Simulation summary

1. trigonal dilithium hexafluorozirconate: r2SCAN meta-GGA conduction-band Fröhlich electron–phonon coupling constant 12.7, ⟨ħω_LO⟩ 67 meV